Br8KNaTl2 (space group I-4) by r²SCAN+rVV10 → cell volume V 788.4 Å³, number of atoms in the cell 24
SnZnSe2 (space group P3m1) by rev-vdW-DF2 → cell volume V 223.4 Å³, number of atoms in the cell 8, volume per atom 27.92 Å³